First-principles data

Compound	Symmetry	Case	Functional	Result
CrNbS4	P2/m, No. 10	-	r2SCAN+rVV10	volume 20 Å³/atom
C6H6BrCdNO3	P-1	electrons	HSE06 + SOC	Seebeck coefficient at 300 K (doping 1e+18 per cm³) -668 μV/K; Seebeck coefficient at 300 K (doping 1e+19 per cm³) -470 μV/K; Seebeck coefficient at 300 K (doping 1e+20 per cm³) -271 μV/K; Seebeck coefficient at 300 K (doping 1e+21 per cm³) -79 μV/K